r2SCAN+rVV10 with HSE06 band edges gives a Si antisite on the Sb site (SiSb) in CdSiSb₂ [I4̄2d] (in the growth limit that most favours this defect) a formation energy with Fermi level at valence band top (charge 0) of 0.94 eV and a formation energy with Fermi level at valence band top (charge -1) of 0.95 eV. r2SCAN+rVV10 predicts that YHfSb [P4/nmm] has a bulk modulus of 94 GPa. r2SCAN+rVV10 gives Pm-3m RuAl(110) on Fm-3m Rb2O(111) a shortest distance across of 3.32 Å and an interface dipole of 3.23 eV. r2SCAN and HSE06 predicts that AgPt(SO4)2 [C2/m] has a strongest infrared line of 846 cm-1, a strongest infrared line's intensity of 3820 km/mol, a total infrared intensity of 9229 km/mol and a highest polar longitudinal frequency of 1294 cm-1. r2SCAN with HSE06 band edges gives a native C interstitial (Cᵢ) in Al₅C₃N [P6₃/mmc] (in the growth limit that most favours this defect) a formation energy with Fermi level at valence band top (charge +1) of 2.29 eV, a formation energy with Fermi level at valence band top (charge 0) of 3.36 eV, a formation energy with Fermi level at valence band top (charge -1) of 4.95 eV and a formation energy with Fermi level at valence band top (charge -2) of 6.64 eV. r2SCAN meta-GGA gives V₆AgAu [Pm3̄] a density of states within about 0.2 eV of the Fermi level of 1.573 states/eV per atom. GW (G₀W₀@r2SCAN) gives Mg3CdO4 [Cmmm] a calculated least direct gap of 5.16 eV, a quasiparticle weight at valence top of 0.79, a quasiparticle weight at conduction bottom of 0.84, a calculated band gap with spin-orbit coupling of 4.86 eV and a calculated least direct gap with spin-orbit coupling of 5.16 eV. r2SCAN meta-GGA gives BiZrO₄ [P1̄] a vibrational free energy (50 K) of 60 meV/atom, a vibrational free energy (100 K) of 58 meV/atom, a vibrational free energy (200 K) of 47 meV/atom, a vibrational free energy (298 K) of 28 meV/atom, a vibrational free energy (600 K) of -66 meV/atom and a vibrational free energy (1000 K) of -248 meV/atom. r2SCAN meta-GGA predicts that C14 SmOs₂ has an interband ε2 (3 eV) of 20 and an interband ε2 (5 eV) of 10. r2SCAN+U gives Sr₂La₆Cu₃TiO₁₆ [Cmmm] an electrons per atom (filled shells, Ti 3d) of 1.9, a band centre from the valence band top (filled shells, Ti 3d) of -3.83 eV, an electrons per atom (filled shells, O 2p) of 5.0 and a band centre from the valence band top (filled shells, O 2p) of -2.51 eV. HSE06 hybrid DFT predicts that alpha-NbO2 [I41/a] has a lattice constant a of 13.71 Å, a lattice constant c of 5.938 Å, a density of 5.949 g/cm³, a mean distance to the nearest neighbour of 1.947 Å, a shortest distance from O to its first shell of neighbours of 1.914 Å and a longest distance from O to its first shell of neighbours of 2.164 Å. In experiments on NbO2 (I41/a), a = 13.66, c = 5.964 Å (distorted rutile, tetragonal, neutron diffraction) and the density is 5.9 g/cm³ (X-ray). HSE06 hybrid DFT gives TiCl3 [C2/c] a sizes of the largest moments within atomic spheres (Ti) of 0.81 μB.